We ran PET-MAD, harmonic, at constant volume, on a structure that the potential relaxed and DFT didn't on ZrTi2C (space group R-3m) and found that its harmonic phonon heat capacity at 298 K calculated with a machine-learned potential is 81.6 J/(mol K).